First-principles data

At the DFT (r2SCAN) level, FeCoGaGe in F-43m, No. 216 shows an Im ε_inter at ħω = 0.5 eV of 26, an Im ε_inter at ħω = 0.75 eV of 29, an Im ε_inter at ħω = 1 eV of 30, an Im ε_inter at ħω = 1.25 eV of 30, an Im ε_inter at ħω = 1.5 eV of 33 and an Im ε_inter at ħω = 2 eV of 20.